Calculated properties

We ran HSE06 on the (101) surface of Nb2PdSi2 in P4/mbm (12.7 Å film) and found that its theoretical Eg is 0.00 eV.